Computed values

* Ba2GdCu3O7 in Pmmm: r2SCAN+U volume of the unit cell 175.1 Å³, number of atoms in the cell 13